{"compound": "CsRb3Th2Te6", "space_group": "C2/m", "method": "r2SCAN+rVV10", "mean Bader basin volume (Cs) [Å³]": 38.7, "mean Bader basin volume (Rb) [Å³]": 31.5, "mean Bader basin volume (Th) [Å³]": 24.9, "mean Bader basin volume (Te) [Å³]": 54.5}
{"compound": "SrYb₂SbBr₃", "space_group": "P4/mmm, No. 123", "method": "r2SCAN+rVV10", "mean Bader basin volume (Sr) [Å³]": 18.9, "mean Bader basin volume (Yb) [Å³]": 18.8, "mean Bader basin volume (Sb) [Å³]": 48.4, "mean Bader basin volume (Br) [Å³]": 41.1}
{"compound": "PdTe2", "space_group": "C2/m", "method": "r2SCAN+rVV10", "mean Bader basin volume (Pd) [Å³]": 18.6, "mean Bader basin volume (Te) [Å³]": 28.4}
{"compound": "BaPt₄In", "space_group": "F4̄3m, No. 216", "method": "r²SCAN", "mean Bader basin volume (Ba) [Å³]": 20.6, "mean Bader basin volume (Pt) [Å³]": 19.7, "mean Bader basin volume (In) [Å³]": 19.0}